First-principles data

1. calcium ferrite-type strontium scandate: r²SCAN conventional cell volume 348.9 Å³, number of atoms in the cell 28
2. strontium manganese oxide Sr3Mn2O5 (space group #65): GGA-PBEsol cell volume (20 atoms) 274.0 Å³, volume per atom 13.70 Å³
3. cadmium zinc sulfide CdZnS2 (space group #115): Stillinger-Weber (force field) conventional cell volume (4 atoms) 88.63 Å³
4. CdHg3STe3 (space group #25): Stillinger-Weber (force field) volume of the conventional unit cell 250.5 Å³, number of formula units Z 1, volume per atom 31.32 Å³
5. platinum nickel copper carbide Pt3Ni6Cu3C5 (space group #189): GGA-PBE conventional cell volume 175.4 Å³, number of atoms in the cell 17, volume per atom 10.32 Å³
6. disilicon dinitride oxide (Si2N2O) (space group #36): RPBE unit cell volume (Z = 4) 247.2 Å³, volume per atom 12.36 Å³
7. nickel cobalt silicide Ni2CoSi (space group #216): GGA-PBEsol volume of the unit cell (16 atoms) 165.5 Å³, volume per atom 10.34 Å³
8. Cs3TaNb2O9 (space group Cmmm): GGA-PBEsol volume of the unit cell (Z = 2) 413.1 Å³